We ran r²SCAN+rVV10 on amorphous Zn0.53In0.47O1.235 (remark: a learned potential made the glass) and found that its gravimetric density is 6.319 g/cm³, its modulus of elasticity in tension is 103.258 GPa, its average coordination number of the cations is 4.826, its average distance between bonded atoms is 2.079 Å and its E_form is -1.660 eV atom⁻¹.

We ran r²SCAN with HSE06 band edges on a Ti dopant on a Ta site in alumotantite (TaAlO4) (remark: further charges may be stable) and found that its (0/-1) CTL above the VBM is 1.08 eV, its (0/-1) CTL below the CBM is 3.88 eV, its (-1/-2) CTL above the VBM is 4.58 eV and its (-1/-2) CTL below the CBM is 0.38 eV.

When Hf5Sb3N (P6_3/mcm, #193) is calculated with DFT (r2SCAN), the modulus of rigidity is 60 GPa and the modulus of elasticity in tension is 157 GPa.

When K3BiTa2O9 (P-3m1) is calculated with DFT (r2SCAN), the first-neighbor distance r(Ta–O) is 1.98 Å, the first-neighbor distance r(Bi–O) is 2.09 Å and the first-neighbor distance r(K–O) is 2.84 Å.

We ran r²SCAN+rVV10 on SnSe (I4/m) and found that its energy above the hull (EAH) is 121 meV per atom, its cohesive energy per atom is 3.44 eV atom⁻¹, its volumetric mass density is 5.05 g/cm³ and its DFT+SOC formation energy is -0.349 eV atom⁻¹. Measurements on SnSe (Pnma) find a cohesive energy of 619 kJ/mol (heats of formation). Measurements on SnSe (SOL-B) find a formation enthalpy of -22.6 kcal/mol (298 K). Measurements on SnSe (orthorhombic, Pnma) find a density of 6.179 g/cm³ (300 K).

When BaZn2As2 (P-3m1) (+2% biaxial strain in the (0001) plane) is calculated with optB88-vdW, the reflectivity at 589 nm is 41.85 %, the real part of the complex refractive index at 589 nm is 3.798, the Im(ñ) at 589 nm is 1.762, the real part of the complex refractive index at 193 nm is 0.945 and the Im(ñ) at 193 nm is 2.124.

When C14H18CuMo4N10O13 (P-1, #2) is calculated with r²SCAN+rVV10, the computed minimum vertical gap between the valence and conduction bands is 1.73 eV.

When Ca2Pd4Sn3Sb (P-4m2) is calculated with DFT (r2SCAN), the volumetric mass density is 7.25 g/cm³.

When NbCs6P4 (P6_3mc, #186) is calculated with r²SCAN+rVV10, the E_form is -0.59 eV atom⁻¹.

We ran DFT (r2SCAN) on Y2Pd5In (I4mm) and found that its Im ε_inter at ħω = 0.5 eV is 52, its Im ε_inter at ħω = 0.75 eV is 77, its Im ε_inter at ħω = 1 eV is 44, its Im ε_inter at ħω = 1.25 eV is 34, its Im ε_inter at ħω = 1.5 eV is 25 and its Im ε_inter at ħω = 2 eV is 16.

When Al2AuPd6 (Fmmm, #69) is calculated with DFT (r2SCAN), the Im ε_inter at ħω = 3 eV is 9.3 and the Im ε_inter at ħω = 5 eV is 4.9.

When Ga12Hf3Sc (P4mm, #99) is calculated with DFT (r2SCAN), the density of states at the Fermi level is 0.21 per eV per atom.

We ran r²SCAN+rVV10 on La4PN2Te2 (C2/m, #12) and found that its net spin moment is 0.00 Bohr magnetons per atom.

We ran r²SCAN+U+rVV10 on (H3O)Cr(H5O2)F5·2H2O (Pc) and found that its effective mass of electrons is 1.60 m₀.

When Na2CeCuCl8 (P-1) is calculated with r²SCAN+rVV10, the energy above the hull (EAH) is 53 meV per atom, the cohesive energy per atom is 3.59 eV atom⁻¹ and the volumetric mass density is 2.93 g/cm³.

When ordered MgIn3.75Ga0.25 (P4/mmm, #123) is calculated with DFT (r2SCAN), the maximum ρλ over the transport axes is 15.1 ×10⁻¹⁶ Ω m².

When Na2TeI6 (P-31c, #163) is calculated with r²SCAN+rVV10, the volumetric mass density is 4.49 g/cm³, the ΔE vs. competing phases is -4 meV per atom and the cohesive energy per atom is 2.23 eV atom⁻¹.

We ran r²SCAN with HSE06 band edges on Be on B's site in BiBO3 (P21/c) (in the growth that favours it most) (remark: further charges may be stable) and found that its energy of defect formation with the Fermi level at the gap centre is 0.16 eV.

We ran DFT (r2SCAN) on TaPt9Sn2 (P4/mmm) and found that its E_form is -0.51 eV atom⁻¹.

When the (110) surface of Ta5W4Ru (P4/mmm) (6.8 Å film) is calculated with r²SCAN+SOC (remark: doubtful: it includes the strain energy of another functional's geometry), the surface energy σ is 3.19 J m-2.

We ran DFT (r2SCAN) on AlMn2 (Cmcm, #63) and found that its occupation n_3d per Mn atom is 5.7, its occupied Mn 3d band center relative to the Fermi level is -2.88 eV, its occupation n_3p per Al atom is 2.7 and its occupied Al 3p band center relative to the Fermi level is -3.41 eV.

We ran hybrid DFT (HSE06) on ZnRuLaB2 (I-4m2, #119) and found that its lowest optical phonon frequency at Γ (imaginary shown as negative) is 93.71 cm^-1.

We ran DFT (r2SCAN) on Mg2ZnGa8 (P4/mmm) and found that its width of the hyperbolic region is 0.00 eV and its mean interband ε″ (800–2500 nm) is 82.

We ran DFT (r2SCAN) on Rh3Zn4 (R-3) and found that its Im ε_inter at ħω = 0.5 eV is 43, its Im ε_inter at ħω = 0.75 eV is 25, its Im ε_inter at ħω = 1 eV is 21, its Im ε_inter at ħω = 1.25 eV is 21, its Im ε_inter at ħω = 1.5 eV is 23 and its Im ε_inter at ħω = 2 eV is 21.

We ran r²SCAN with spin–orbit coupling on Mn5WV4 (P4/mmm, #123) and found that its magnetic anisotropy constant K is -1.04 MJ/m³, its anisotropy energy E_ani is -0.095 meV per magnetic atom and its magnetic polarization J (spin only) is 0.21 T.

When NiV2O10P2 (P2_1/c, #14) (temperature: 300 K) is calculated with r²SCAN+U, the a-axis phonon thermal conductivity κ_ph is 5.8 W m-1 K-1, the lattice contribution to the b-axis thermal conductivity is 5.7 W m-1 K-1 and the c-axis lattice thermal conductivity is 4.2 W m-1 K-1.

When double perovskite YSr2SbO6 (temperature: 300 K) is calculated with DFT (r2SCAN), the cubic anharmonic force as a percentage of the harmonic force at classical thermal displacements is 14, the percentage contribution of four-phonon processes to the scattering of heat-carrying phonons is 10 and the percentage contribution of tunneling to thermal conductivity is 12.

When a S dopant on a N site in Ba3P6O6N8 (P-3, #147) (on the 6g position, fractional coordinates 0.02, 0.33, 0.4) is calculated with r²SCAN with HSE06 band edges, the (+1/-1) CTL above the VBM is 3.62 eV, the (+1/-1) CTL below the CBM is 2.41 eV, the (-1/-2) CTL above the VBM is 4.00 eV, the (-1/-2) CTL below the CBM is 2.03 eV, the (-2/-3) CTL above the VBM is 4.80 eV and the (-2/-3) CTL below the CBM is 1.23 eV.

When In3Ti (I4/mmm, #139) is calculated with DFT (r2SCAN), the mean atomic volume is 21.0 Å³/atom.

We ran r²SCAN+U on VCrMg14O16 (Pmmm, #47) and found that its effective mass of electrons is 3.80 m₀.

We ran DFT (LDA) on AlMoNb2 (P4_2/mmc, #131) (same cell size and shape as V2MoAl) and found that its computed band gap E_g is 0.00 eV.

We ran r²SCAN with HSE06 band edges on a N dopant on an O site in chekhovichite (Bi2Te4O11) (site multiplicity 4, Wyckoff letter e, coordinates 0.37 0.52 0.04) and found that its unpaired electron count at charge +3 is 0.00, its unpaired electron count at charge +2 is 1, its unpaired electron count at charge +1 is 0.00 and its unpaired electron count at charge -1 is 0.00.